Formula & Space group & Theory & Result \\
\hline
In (indium) & R-3m, no. 166 & WC & cell volume (hexagonal axes) 232.0 Å³; number of atoms in the cell 9; volume per atom 25.78 Å³ \\
BrCoF & C2/m, no. 12 & r2SCAN+U+rVV10 & cell volume (12 atoms) 219.8 Å³ \\
SbScY & P4/nmm, no. 129 & DFT-LDA & cell volume 143.8 Å³; number of atoms in the cell 6 \\
AlInN2 & P3m1, no. 156 & PET-OMAD-S (machine-learned potential) & volume of the unit cell 51.68 Å³; number of formula units Z 1; volume per atom 12.92 Å³ \\
AsAuTe & C2/c, no. 15 & r2SCAN+rVV10 & cell volume 599.5 Å³; number of atoms in the cell 24 \\
As2In5P2Sb & I-4m2, no. 119 & GFN1-xTB (tight binding) & conventional cell volume 571.8 Å³; number of formula units Z 2 \\
AgAu4Mg2Pd & P4/mmm, no. 123 & r²SCAN & unit cell volume 135.0 Å³; number of atoms in the cell 8 \\
S3SnTl2 & C2/m, no. 12 & r2SCAN0 & unit cell volume 678.7 Å³; number of formula units Z 4 \\
CsCl-type AlIr & - & PET-MAD-S 1.6 (machine-learned potential) & volume of the conventional unit cell (2 atoms) 26.94 Å³ \\
CsLu5Se8 & C2/m & r2SCAN+rVV10 & unit-cell volume (28 atoms) 790.7 Å³ \\
MoReSe4 & P-6m2 & rev-vdW-DF2 & volume of the conventional unit cell (Z = 1) 121.6 Å³ \\
CrMn6Nb5 & Immm, no. 71 & r²SCAN & unit-cell volume 328.0 Å³; number of atoms in the cell 24 \\